Calculations on the sodium tungsten oxide Na2W2O7 (Cmce) with RPBE (remark: of the electrons alone, at long wavelengths) yield a refractive index of 1.74 and a birefringence of 0.227.